Computed values

Task: estimate the r²SCAN+rVV10 result for monoclinic vanadyl trifluoride (P2₁/c).
Answer: bulk layer spacing d 5.48 angstrom and closest interlayer contact distance 2.88 angstrom